1. CoPdCl$_4$ in C2/c, No. 15: r2SCAN+U+rVV10 nearest-neighbour bond length d(Pd–Cl) 2.30 angstrom, nearest-neighbour bond length d(Co–Cl) 2.36 angstrom
2. VSb$_3$Se$_8$ in R$\bar{3}$m, No. 166: r2SCAN+rVV10 nearest-neighbour bond length d(V–Se) 2.55 angstrom, nearest-neighbour bond length d(Sb–Se) 2.72 angstrom
3. Th$_2$N$_2$Se in P6$_3$/mmc, No. 194: r2SCAN meta-GGA nearest-neighbour bond length d(Th–N) 2.38 angstrom, nearest-neighbour bond length d(Th–Se) 3.18 angstrom
4. KLaSiS$_4$ in P2$_1$, No. 4: r2SCAN+rVV10 nearest-neighbour bond length d(Si–S) 2.10 angstrom, nearest-neighbour bond length d(La–S) 2.89 angstrom, nearest-neighbour bond length d(K–S) 3.23 angstrom
5. LaCoIn$_2$Bi in P4/mmm, No. 123: r2SCAN+rVV10 nearest-neighbour bond length d(Co–In) 2.49 angstrom, nearest-neighbour bond length d(La–Co) 2.54 angstrom, nearest-neighbour bond length d(La–Bi) 3.52 angstrom
6. Sc4SnGeN in Cmcm: r2SCAN meta-GGA nearest-neighbour bond length d(Sc–N) 2.15 angstrom, nearest-neighbour bond length d(Sc–Ge) 2.90 angstrom, nearest-neighbour bond length d(Sc–Sn) 2.90 angstrom
7. KBa$_2$NpO$_5$ in Immm, No. 71: r2SCAN+U nearest-neighbour bond length d(Np–O) 2.13 angstrom, nearest-neighbour bond length d(Ba–O) 2.59 angstrom, nearest-neighbour bond length d(K–O) 3.24 angstrom
8. Y$_3$SeBr$_4$Cl$_3$ in P3m1, No. 156: r2SCAN+rVV10 nearest-neighbour bond length d(Y–Cl) 2.65 angstrom, nearest-neighbour bond length d(Y–Se) 2.75 angstrom, nearest-neighbour bond length d(Y–Br) 2.80 angstrom
9. Ag2MnHCl6 in Pnnm: r2SCAN+U nearest-neighbour bond length d(H–Cl) 1.57 angstrom, nearest-neighbour bond length d(Mn–Cl) 2.32 angstrom, nearest-neighbour bond length d(Ag–Cl) 2.65 angstrom
10. ScHfB$_4$ in P6/mmm, No. 191: r2SCAN meta-GGA B–B nearest-neighbor distance 1.81 angstrom, nearest-neighbour bond length d(Hf–B) 2.51 angstrom, nearest-neighbour bond length d(Sc–B) 2.53 angstrom
11. Zr$_5$Ga$_4$ in P6$_3$/mcm, No. 193: r2SCAN meta-GGA nearest-neighbour bond length d(Zr–Ga) 2.71 angstrom, Zr–Zr nearest-neighbor distance 2.88 angstrom
12. Ba2Cu7(AsO4)6 in P-1: r2SCAN+U nearest-neighbour bond length d(As–O) 1.66 angstrom, nearest-neighbour bond length d(Cu–O) 1.90 angstrom, nearest-neighbour bond length d(Ba–O) 2.61 angstrom